Computed values

SevenNet-0 (machine-learned potential) predicts that Ga4C3 (space group R-3m, #166) has a volume of the conventional unit cell (hexagonal axes, Z = 3) of 271.4 Å³.
hybrid DFT (HSE06) gives MoGe (space group P213, #198) a unit cell volume (Z = 4) of 121.1 Å³ and a volume per atom of 15.14 Å³.